DFT results

Ga2GeV5 [#140], no spin | DFT-PBE | formation energy: -0.24 eV atom⁻¹
Te2TlY [#166] | DFT (LDA) | formation energy: -1.03 eV atom⁻¹
BaCd(SO4)2 [P321] | DFT-r2SCAN | formation energy: -1.97 eV atom⁻¹
NNa5Te [#123] | DFT-r2SCAN | formation energy: -0.31 eV atom⁻¹
GaP2Rb3 [#71] | DFT-r2SCAN | formation energy: -0.53 eV atom⁻¹
Ca2IP [#166] | DFT-PBEsol | formation energy: -1.51 eV atom⁻¹
Be2CoNi [#216] | DFT-r2SCAN | formation energy: -0.08 eV atom⁻¹
Tc2ZnZr [#225] | DFT-PBEsol | formation energy: 0.07 eV atom⁻¹
Hf2N3Ti [#71] | PET-MAD-S 1.6 (machine-learned potential) | formation energy: -1.93 eV atom⁻¹
AgCsRb3Sb [#63] | DFT-r2SCAN | formation energy: -0.27 eV atom⁻¹
Ni3O6Zn [#146] | r2SCAN+U | formation energy: -1.03 eV atom⁻¹
RbCuZnS2 [I-4m2] | DFT-r2SCAN | formation energy: -0.91 eV atom⁻¹